Calculated properties

| formula | symmetry | theory | mean atomic volume [Å³ per atom] |
|---|---|---|---|
| K₃Au₃Bi₂ | I4̄3m, #217 | r²SCAN+rVV10 | 29.9 |